DFT results

Within r2SCAN+rVV10, Tl₃SbS₃ in R3m is found to have a heat capacity at constant volume (50 K) of 95.9 J/(mol K), a heat capacity at constant volume (100 K) of 134.4 J/(mol K), a heat capacity at constant volume (200 K) of 160.3 J/(mol K), a heat capacity at constant volume (298 K) of 167.3 J/(mol K), a heat capacity at constant volume (600 K) of 172.9 J/(mol K) and a heat capacity at constant volume (1000 K) of 173.6 J/(mol K).

Ca₂Sc₂Bi₂P in I4/mmm was studied in r2SCAN+rVV10, where its E_hull equals 58 meV per atom, its atomisation energy per atom equals 4.20 eV per atom, its total DOS at the Fermi energy equals 0.60 per eV per atom, its bare Sommerfeld coefficient equals 9.94 mJ/(mol K²), its density equals 5.26 g/cm^3 and its heat of formation with spin-orbit effects included equals -1.104 eV per atom.

GeO2 in I41/amd was studied in PET-OMAD-S (machine-learned potential), where its minimum optical phonon frequency ω_min at the Γ point (imaginary modes negative) equals 191.8 cm^-1, its αV/3 (300 K) equals 4.975 10⁻⁶/K, its average Grüneisen parameter at 300 K equals 0.937, its constant-pressure heat capacity (Cp) at 300 K equals 53.25 J/(mol K) and its standard entropy at 298.15 K equals 47.58 J/(mol K). When GeO2 (amorphous) is measured, the linear thermal expansion coefficient is 6 10⁻⁶/K and the Grüneisen parameter is 0.2 (293 K). When GeO2 (phase not stated) is measured, the heat capacity is 12.45 cal/(mol K) (298 K) and the standard entropy is 13.21 cal/(mol K) (298 K).

LaPd₂Cu₃ in P6/mmm was studied in DFT (r2SCAN), where its E_hull equals 21 meV per atom, its atomisation energy per atom equals 4.41 eV per atom, its total DOS at the Fermi energy equals 0.23 per eV per atom, its bare Sommerfeld coefficient equals 3.30 mJ/(mol K²) and its density equals 9.03 g/cm^3.